First-principles data

| Formula | Symmetry | Theory | Spectral reflectance R(λ) at 450 nm [%] | Spectral reflectance R(λ) at 550 nm [%] | Spectral reflectance R(λ) at 633 nm [%] | Spectral reflectance R(λ) at 650 nm [%] |
|---|---|---|---|---|---|---|
| orthorhombic Mg2Cu2Zn | Immm, orthorhombic | DFT (r2SCAN) | 72 | 69 | 80 | 82 |
| orthorhombic CaAu5Ga2 | Immm, orthorhombic | DFT (r2SCAN) | 64 | 72 | 72 | 72 |
| tetragonal Hf2TiIn | I4/mmm, tetragonal | DFT (r2SCAN) | 50 | 56 | 57 | 57 |
| orthorhombic CaIrSi2 | Cmcm, orthorhombic | DFT (r2SCAN) | 41 | 45 | 46 | 46 |
| Rh3AuAl4 | P4/mmm | DFT (r2SCAN) | 47 | 51 | 58 | 60 |
| monoclinic MgAu2Ge | P21/m, monoclinic | DFT (r2SCAN) | 70 | 69 | 64 | 63 |
| tetragonal Ba2ZnBi5 | I4mm, tetragonal | r2SCAN+rVV10 | 54 | 59 | 67 | 68 |
| rhombohedral Ni2Pd2Zn3 | R-3m, rhombohedral | DFT (r2SCAN) | 50 | 54 | 62 | 62 |